First-principles data

| compound | symmetry | system | method | remark | result |
|---|---|---|---|---|---|
| CaZrCo2 | P4/mmm, #123 | - | PET-OMat-S (machine-learned potential) | - | lowest optical phonon frequency at Γ (imaginary shown as negative) 110.7 cm^-1 |
| SrLaAg2Ga2 | P-3m1, #164 | +2.4% uniaxial strain along [11-20], other dimensions held | PBEsol | doubtful: it relaxed to a cell whose proportions differ from the given one's by over 8% | lowest optical phonon frequency at Γ (imaginary shown as negative) 67.36 cm^-1 |
| CsMnZr6I14 | Cmce | - | r2SCAN+rVV10 | - | distance to the convex hull 0.0 meV per atom; E_coh 3.89 eV/atom; theoretical density 5.44 g/cm^3; E_form (SOC) -1.123 eV/atom |
| Ni5Li2Sn | I4/mmm | - | SevenNet-0 (machine-learned potential) | doubtful: it relaxed to a cell whose proportions differ from the given one's by over 8% | isotropic shear modulus μ (Hill approximation) 42.12 GPa; E_Hill 114.7 GPa; stiffness matrix element C11 244.0 GPa; stiffness matrix element C12 81.97 GPa; stiffness matrix element C13 135.2 GPa; stiffness matrix element C33 130.1 GPa |
| HgAsS2 | C2, #5 | - | r2SCAN+rVV10 | - | effective mass of electrons 0.59 m₀ |
| single-layer PdS2 contacted by NiTe2 | - | - | r2SCAN+rVV10 with HSE06 band edges | this method failed a lab check: a barrier's change between two contacts, against spectra | Schottky barrier height for electrons 0.637 eV; Schottky barrier height for holes 1.60 eV |
| CsI4 | P21/c, #14 | (001) face, 5.1 Å film | r²SCAN | - | ⟨d_NN⟩ 3.091 Å; separation of the film's two opposite outermost atomic planes 4.798 Å; smallest interatomic separation 2.819 Å |
| Ca2AgIn3 | Pmm2, #25 | - | r²SCAN | - | compression modulus 45 GPa |
| Ga2BN3 | Imm2 | at 7.5 GPa | evGW@r2SCAN | - | calculated min. direct gap 4.846 eV |
| K2PaWO6 | Fm-3m, #225 | - | r²SCAN | - | average Bader volume of K 17.0 Å^3; average Bader volume of Pa 15.8 Å^3; average Bader volume of W 9.4 Å^3; average Bader volume of O 14.0 Å^3 |
| AlOCl | Pmmn, #59 | - | r2SCAN+rVV10 | without LO-TO splitting | highest phonon wavenumber at q = 0 (without LO–TO splitting) 819 cm^-1 |
| anti-CdI2-type Ti2O | P-3m1 | -1% uniaxial strain along [1-100] | r²SCAN | - | lowest optical phonon frequency at Γ (imaginary shown as negative) 171.0 cm^-1 |
| K4NiPdSe4 | C2/m, #12 | - | r²SCAN | - | effective mass of electrons 0.62 m₀ |
| Lu2(CN2)3 | R32, #155 | - | r²SCAN | - | formation energy per atom -0.87 eV/atom |
| AgCuIn2Te4 | I-4, #82 | at 300 K | r2SCAN+rVV10 | - | upper cut-off frequency enclosing 50% of the integrated spectral thermal conductivity κ(ω) for 100 nm grains 32 cm^-1; upper cut-off frequency enclosing 90% of the integrated spectral thermal conductivity κ(ω) for 100 nm grains 77 cm^-1 |
| Si2(CN2)N2 | Aea2 | - | r²SCAN | elastically unstable | elastic modulus c11 174 GPa; elastic modulus c12 113 GPa; elastic modulus c13 25.5 GPa; elastic modulus c22 471 GPa; elastic modulus c23 59.7 GPa; elastic modulus c33 217 GPa |
| NiSi2(111)/Si(111) interface (type B) with Mo substituted for Ni | - | 1.95×10¹⁴ per cm² | r²SCAN | another sort of site lies lower; a nearly equal site gives another shift; a lone dopant may differ; an idealized interface; this method failed its lab check | electron Schottky barrier height 0.20 eV; SBH for holes 0.58 eV |
| La3Co2 | R-3c, #167 | - | r²SCAN | - | formation energy per atom 0.09 eV/atom |
| YRh6As4 | P-6m2, #187 | - | r²SCAN | - | formation energy per atom -0.75 eV/atom |
| SrYMgZr2N5 | R3m | - | r²SCAN | - | formation energy per atom -1.61 eV/atom |
| Rb3Nb2AsSe11 | Cc, #9 | - | PBEsol | - | formation energy per atom -0.73 eV/atom |
| Y4GePS2 | P2/m | - | r²SCAN | - | ħω_p 3.91 eV; Fermi-surface rms average of v_F 7.95 ×10⁵ m/s; ρ_0λ product 25.7 ×10⁻¹⁶ Ω m²; lowest free-carrier plasma energy 3.86 eV; highest plasma frequency ω_p in any direction 3.93 eV; ρλ product along the best axis 25.2 ×10⁻¹⁶ Ω m² |
| MnNi6Ga5 | Cmmm, #65 | - | r²SCAN | - | partial DOS of Mn 3d states at E_F per eV and Mn atom 0.30; partial DOS of Ni 3d states at E_F per eV and Ni atom 0.52; partial DOS of Ga 4s states at E_F per eV and Ga atom 0.052; partial DOS of Ga 4p states at E_F per eV and Ga atom 0.25 |
| FePd3Pt12 | P4/mmm, #123 | - | r²SCAN | - | ħω_p 5.53 eV; Fermi-surface rms average of v_F 3.71 ×10⁵ m/s; ρ_0λ product 7.17 ×10⁻¹⁶ Ω m²; lowest free-carrier plasma energy 4.93 eV; highest plasma frequency ω_p in any direction 5.81 eV; ρλ product along the best axis 6.56 ×10⁻¹⁶ Ω m² |